[r2SCAN] cubic C1 Ti3 Zn3 (Fd-3m, no. 227): max. atomic moment = 0.20 μB, μ_0M_s = 0.12 T, absolute spin polarisation at the Fermi level = 23 %, lowest energy among non-FM spin configurations, referenced to FM = 4 meV per magnetic atom
[r²SCAN+rVV10] P63/mmc Hf(0001) on I-42d ZnGeAs2(101): d_min (film–substrate) = 2.61 Å, interface dipole (ID) = 0.20 eV
[r²SCAN+rVV10 with HSE06 band edges] PtSe2/ZnPS3 vdW heterojunction (remark: this method failed a lab check: barrier for holes): barrier height for holes going from ZnPS3 to PtSe2 = -0.978 eV
[r²SCAN+U] triclinic C6 Ca3 Fe2 Mg1 O18 (P-1, no. 2): electron effective mass mn* (density of states) = 4.2 m_0, effective density of states in the conduction band at 300 K = 2.1e+20 cm⁻³, energy difference from the first conduction band to the next with the same spin = 0.04 eV, DOS effective mass m*_DOS (holes) = 27 m_0, valence band effective density of states Nv at 300 K = 3.4e+21 cm⁻³, VB1–VB2 splitting in the spin channel of the VBM = 0.00 eV
[r²SCAN+rVV10] Tl2Pu2Br7 (Cmmm): total magnetic moment per atom = 1.00 μB/atom
[r2SCAN] Rh3Ni7 (C2/m) (remark: doubtful: it includes the strain energy of another functional's geometry): heat of formation = 0.02 eV per atom
[r²SCAN+rVV10 with HSE06 band edges] P21/m HfSe3(001) on P-4m2 CdZnTe2(100) [zincblende (110)]: barrier height for holes going from HfSe3 to CdZnTe2 = -0.24 eV, barrier height for electrons going from CdZnTe2 to HfSe3 = -0.94 eV
[r²SCAN+rVV10] BiGa2Ge4SbTe12 (P1): elastic shear modulus = 15 GPa, Young modulus = 38 GPa
[r²SCAN+rVV10] orthorhombic Bi1 Sn2 Sr2 (Cmmm, no. 65): unscreened free-electron (Drude) plasma energy = 3.57 eV, smallest principal Drude plasma energy ħω_p = 2.53 eV, ħω of the lowest plasmon = 10.95 eV, solar-weighted absorptance of an optically thick sample = 53 %, luminous transmittance of a 10 nm thick film = 23 %, spectral width of the hyperbolic regime = 0.14 eV
[r2SCAN] TiTaGe2Sb2 (P4mm), (100) surface, ending in half a plane of TiGeSb over TaGeSb: average surface stress (fxx + fyy)/2 (positive in tension) = 1.4 N/m
[r2SCAN] hexagonal Ag6 La1 Sr2 (P6/mmm, no. 191): elastic shear modulus = 16.9 GPa, Young modulus = 45.3 GPa, Poisson's ratio = 0.34, volumetric mass density = 6.83 g/cm³, K = 43.2 GPa, universal anisotropy index (5G_V/GR + KV/KR − 6) = 0.46
[PBEsol] Al8P5Bi2As (Pm): heat of formation = -0.32 eV per atom